DFT results

Experiment gives GaAs0.875P0.125 (alloy, F-43m) a refractive index of 3.26 (polycrystal, at 2070 nm, 300 K, Se- or Te-doped, n~1e18 cm-3). We ran r²SCAN on ordered GaAs₀.₈₇₅P₀.₁₂₅ [#216] and found that its largest linear electro-optic coefficient is 2.48 pm/V, its (n³r)_max is 93.9 pm/V, its largest electro-optic n³r normalised to the permittivity along the field is 7.09 pm/V and its index of refraction (n) is 3.356. We ran r2SCAN and r2SCAN+rVV10 on AgCd₂AlTe₄ [#121] and found that its largest linear electro-optic coefficient is 5.70 pm/V, its (n³r)_max is 118 pm/V and its largest electro-optic n³r normalised to the permittivity along the field is 11.6 pm/V. We ran r²SCAN on ordered Cd₀.₂Zn₀.₈Se [#160] and found that its largest linear electro-optic coefficient is 3.44 pm/V, its (n³r)_max is 57.6 pm/V and its largest electro-optic n³r normalised to the permittivity along the field is 5.98 pm/V. We ran r²SCAN on Ta2Ir2GaSb [I-42d] and found that its largest linear electro-optic coefficient is 1.89 pm/V, its (n³r)_max is 131 pm/V and its largest electro-optic n³r normalised to the permittivity along the field is 5.25 pm/V. We ran r²SCAN on AgB₃O₅ [#33] and found that its largest linear electro-optic coefficient is 1.12 pm/V, its (n³r)_max is 6.49 pm/V and its largest electro-optic n³r normalised to the permittivity along the field is 0.83 pm/V. We ran r²SCAN on BaLaAlO₄ [#19] and found that its largest linear electro-optic coefficient is 1.07 pm/V, its (n³r)_max is 8.03 pm/V and its largest electro-optic n³r normalised to the permittivity along the field is 0.41 pm/V. We ran r2SCAN and r2SCAN+rVV10 on ZnIn2Se4 [I-4] and found that its largest linear electro-optic coefficient is 4.44 pm/V, its (n³r)_max is 80.0 pm/V and its largest electro-optic n³r normalised to the permittivity along the field is 7.82 pm/V. When cesium lead trifluoride (CsPbF₃) [#161] is calculated with r²SCAN, the largest linear electro-optic coefficient is 9.41 pm/V, the (n³r)_max is 43.6 pm/V and the largest electro-optic n³r normalised to the permittivity along the field is 3.20 pm/V.